DFT results

r²SCAN-L gives orthorhombic intermetallic Ta2WSn [Ama2] a volume of the conventional unit cell of 287.6 Å³ and a number of formula units Z of 4.
r²SCAN+rVV10 gives Na2TlInI6 [R3] a volume of the conventional unit cell (hexagonal axes, Z = 3) of 1170 Å³.